According to MACE-MPA-0 (machine-learned potential), Ba2SrLa4O9 (R3) has a unit cell volume (hexagonal axes, 48 atoms) of 941.3 Å³ and a volume per atom of 19.61 Å³. According to r2SCAN, cubic K2SnCl6 has a unit cell volume of 999.3 Å³ and a number of atoms in the cell of 36. According to r2SCAN, MgNiGe3 (Cmmm) has a unit cell volume (Z = 4) of 344.8 Å³ and a volume per atom of 17.24 Å³. According to WC, Cu2O (Pn-3m) has a unit cell volume (Z = 2) of 76.16 Å³. According to r2SCAN+rVV10, C14H14Cl2N4Zn (P21) has a unit cell volume (Z = 2) of 723.1 Å³. At the r2SCAN level, Na2BeGe2O6 (Fdd2) shows a unit cell volume (264 atoms) of 3292 Å³ and a volume per atom of 12.47 Å³. At the r2SCAN+rVV10 level, YSc2SbTe3 (P21/m) shows a unit cell volume (Z = 2) of 420.0 Å³. According to MS0, Ag2Al2STeSe2 (C2) has a unit cell volume of 400.4 Å³ and a number of formula units Z of 2. At the rev-vdW-DF2 level, MgSc (Pm-3m) shows a unit cell volume of 45.56 Å³ and a number of formula units Z of 1. According to HSE06, Ag2BaSiO4 (I-42m) has a unit cell volume of 236.8 Å³ and a number of atoms in the cell of 16. At the r2SCAN level, LiBaZr2F11 (I4/m) shows a unit cell volume of 753.6 Å³ and a number of atoms in the cell of 60. According to SevenNet-l3i5+D3(BJ) (machine-learned potential), BiSbTe3 (R3m) has a unit cell volume (hexagonal axes) of 486.9 Å³ and a number of atoms in the cell of 15. According to PET-OMat-S (machine-learned potential), cubic SrRuO3 (Pm-3m) has a unit cell volume of 62.56 Å³ and a number of formula units Z of 1. According to r2SCAN, In4SbTe3 (I4/mmm) has a unit cell volume of 473.3 Å³, a number of atoms in the cell of 16 and a volume per atom of 29.58 Å³. According to r2SCAN, α-Sn has a unit cell volume of 282.9 Å³ and a number of atoms in the cell of 8. At the rev-vdW-DF2 level, CuZrF6 (P-3) shows a unit cell volume of 343.4 Å³ and a number of atoms in the cell of 24.